Computed values

Formula, Space group, Method, Unscreened plasma energy of the conduction electrons [eV], Smallest principal Drude plasma energy ħω_p [eV], ħω of the lowest plasmon [eV], Q_LSP (−ε′/ε″) at 633 nm, Opaque-surface solar absorptance α_sol [%], Visible transmittance T_vis at a film thickness of 10 nm [%]
YNi₂Cu, R3̄m, DFT-r2SCAN, 4.77, 3.68, 11.74, 0.25, 38, 26
Sr₃Zn₂In, Cmmm, DFT-r2SCAN, 4.59, 4.32, 9.55, 0.62, 33, 37